Computed values

r2SCAN+rVV10 predicts that Mg5Bi2 [C2/c] has an electric field gradient V$_{zz}$ at Bi of -14.1 ×10²¹ V/m², a quadrupole asymmetry parameter for bismuth of 0.35, a Bi quadrupolar coupling magnitude of 144 MHz and a Bi NQR frequency ν$_{NQR}$ (highest line) of 23.8 MHz. HSE06 predicts that LiCd2MoF8 [Cmmm] has a computed electronic band gap of 3.00 eV. r2SCAN predicts that CoHf$_6$Sb$_2$ [P$\bar{6}$2m, No. 189] has a DOS at E$_F$ of 0.54 per eV per atom. r2SCAN+rVV10 predicts that MgGeF6 [R-3] has a formation energy of -3.18 eV per atom. r2SCAN+rVV10 predicts that GaNSr$_2$ [Pnma, No. 62] has an ε$_2$^inter(0.5 eV) of 46, an ε$_2$^inter(0.75 eV) of 29, an ε$_2$^inter(1 eV) of 14, an ε$_2$^inter(1.25 eV) of 8.9, an ε$_2$^inter(1.5 eV) of 4.1 and an ε$_2$^inter(2 eV) of 3.4. B3LYP+SOC predicts that CdCl$_2$F$_2$Rb$_2$ [I4/mmm, No. 139] has a computed electronic band gap of 5.39 eV. LDA gives C$_4$H$_7$BrINTe$_2$ [Cc, No. 9] (at 6 GPa) a m$_e$* of 1.50 m₀. PET-MAD-S 1.6 (machine-learned potential) predicts that Ba2SbVN4 [P4mm] has a single-crystal elastic constant C44 of 33.52 GPa, a Poisson's ratio (Voigt–Reuss–Hill average) of 0.300, a v$_L$ (polycrystal) of 5.191 km/s, a speed of sound (shear waves, polycrystal) of 2.777 km/s and a Debye characteristic temperature from elastic data of 360.8 K. r2SCAN predicts that BeZnGe2As4 [I-4] has a conduction-band density-of-states effective mass of 0.37 m₀, an effective conduction band density of states (300 K) of 5.7e+18 per cm³, an energy offset of the second conduction band from the first of 0.26 eV, an effective hole mass of 0.33 m₀, an effective hole mass for density of states calculations of 0.89 m₀ and a valence-band effective DOS at 300 K of 2.1e+19 per cm³. HSE06 gives fluorine replacing oxygen in ClDyMoO$_4$ [C2/m, No. 12] (Wyckoff 8j, x = 0.2, y = 0.31, z = 0.15) (remark: 4f levels left out) a (1+/0) CTL above the VBM of 2.49 eV and a (1+/0) CTL below the CBM of 1.31 eV. r2SCAN+U gives Ni5O8 [R-3m] (at 300 K) a 100 × F$_{cubic}$/F$_{harmonic}$ at classical thermal displacements of 13, a four-phonon scattering as a percentage of all scattering of heat-carrying phonons of 3 and a percentage of lattice thermal conductivity from wave-like tunnelling of 1. PBEsol gives VPd3 [Pm-3m] an electron-phonon resistivity at 300 K of 34.0 μΩ cm. r2SCAN+U predicts that CdMn$_2$O$_{14}$P$_4$ [P$\bar{1}$, No. 2] has an electric field gradient V$_{zz}$ at Cd of 9.78 ×10²¹ V/m² and a quadrupole asymmetry parameter for cadmium of 0.55. r2SCAN shifted to the HSE06 gap predicts that Na4IrO5 [I4] has a computed E$_{onset}$ − E$_g$ of 0.13 eV, a direct absorption onset at α = 10 μm⁻¹ of 2.45 eV, a direct optical absorption coefficient α at λ = 589 nm of 0.18 per μm and an ideal solar cell efficiency for a 0.5 μm thick absorber with direct absorption only of 16.3 %. r2SCAN+rVV10 gives orthorhombic PbH3BrClF [Pnma] (at 4 gigapascals) a direction-averaged hole mass m$_h$ (harmonic mean) of 0.918 m₀. r2SCAN gives Ta2NbW8 [C2/m] a formation energy of -0.07 eV per atom. r2SCAN+U predicts that Ba$_3$CrHf$_2$O$_9$ [C2/m, No. 12] has a conduction-band density-of-states effective mass of 2.6 m₀, an effective conduction band density of states (300 K) of 1.1e+20 per cm³, a splitting between the lowest CB and the next like-spin CB of 1.49 eV, an effective hole mass of 4.9 m₀, an effective hole mass for density of states calculations of 4.5 m₀ and a valence-band effective DOS at 300 K of 2.4e+20 per cm³. HSE06 gives Ag on Si's site in amorphous Si3N4 (mean over sites) (remark: this method failed its lab check in oxides; a learned potential made the glass) a (0/1-) CTL above the VBM of 0.94 eV, a (0/1-) CTL below the CBM of 3.27 eV, a (1-/2-) CTL above the VBM of 1.54 eV, a (1-/2-) CTL below the CBM of 2.67 eV, a (2-/3-) CTL above the VBM of 2.46 eV and a (2-/3-) CTL below the CBM of 1.75 eV. HSE06 predicts that Cu2HgSiSTe2Se [Cm] has a volume per atom of 24.8 Å3/atom. r2SCAN+rVV10 with HSE06 band edges gives a film of Sb(0001) on BeAl$_2$O$_4$(100) (olivine structure) an E$_c$ − E$_F$ at the interface of 5.64 eV. r2SCAN gives SiGeSe4O12 [P-1] a formation energy of -1.29 eV per atom. r2SCAN with HSE06 band edges predicts that sodium in an interstitial position in zircon-type HfO$_4$Si (at the chemical potential limit most favorable to the defect) has a defect formation energy at mid-gap of 2.31 eV. HSE06 gives Ta$_\text{i}$ diffusion in rutile O$_2$Sn (triply positive) (remark: At the lowest form or the saddle a carrier is only weakly bound, and spreads over much of the supercell) a migration barrier in the (0 0 1) plane of 2.02 eV. r2SCAN with HSE06 band edges predicts that carbon replacing nitrogen in BaMg$_3$N$_4$Ti [Cm, No. 8] (on the 2a site, fractional coordinates 0.62, 0, 0.37) has a (1+/0) CTL above the VBM of 0.54 eV, a (1+/0) CTL below the CBM of 2.78 eV, a (0/1-) CTL above the VBM of 1.26 eV and a (0/1-) CTL below the CBM of 2.07 eV. r2SCAN with HSE06 band edges predicts that carbon replacing nitrogen in Ga$_2$InN$_3$ [Cmc2$_1$, No. 36] (on the 4a site, fractional coordinates 0, 0.19, 0.59) has an emission FWHM at 300 K for electron capture in charge state 0 of 0.40 eV. LDA predicts that Pt has a density of states within about 0.4 eV of the Fermi energy of 1.487 states/eV per atom. r2SCAN and r2SCAN+rVV10 gives HgI$_2$O$_6$ [P2$_1$, No. 4] (remark: signs depend on the cell's orientation) a clamped-ion electro-optic coefficient r$_{22}$ of 1.09 pm/V, a clamped-ion electro-optic coefficient r$_{61}$ of 0.93 pm/V, a clamped-ion electro-optic coefficient r$_{52}$ of 0.33 pm/V, a clamped-ion electro-optic coefficient r$_{12}$ of 1.00 pm/V, a clamped-ion electro-optic coefficient r$_{43}$ of 0.97 pm/V and a clamped-ion electro-optic coefficient r$_{32}$ of 1.04 pm/V. HSE06 predicts that vanadium replacing silicon (site 2 of 2) in coesite (O$_2$Si) (substitution level 1/8) has a unit-cell edge length a of 7.276 Å, a b-axis lattice constant of 12.49 Å, a unit-cell parameter c of 7.234 Å, a mean distance between the dopant and its 4 nearest neighbours of 1.764 Å and a ΔV$_{atom}$/V$_{atom}$ of 3.397 %. ensemble Monte Carlo (on r2SCAN's valleys corrected by HSE06, with an input set by hand) predicts that As$_2$GeMg [I$\bar{4}$2d, No. 122] (bands: hse06, direction: fastest, kelvin: 600, field: 100, length: 50, height: 0.574) (remark: with an input chosen by hand) has an electron ⟨v⟩ over the first 50 nm travelled at F = 100 kV/cm and T = 600 K of 2.44 10⁷ cm/s and a Monte Carlo electron mobility along the field at 600 K of 1300 cm²/Vs. r2SCAN gives MoCr2Ir5 [Fmm2] a mean-field ordering temperature of 1240 K, a Θ$_{CW}$ of -830 K and a magnon energy bandwidth of 371 meV. r2SCAN gives the (111) surface of CsCl-type CaPd [Pm-3m] (ending in half a plane of Ca over Pd) an E$_{vac}$ − E$_F$ of 2.66 eV. r2SCAN gives MoNb$_2$O$_6$ [C2/m, No. 12] an average spin moment m$_s$ per Nb site including the moments it induces of 1.01 μ_B and an average spin moment m$_s$ per Mo site including the moments it induces of 2.51 μ_B.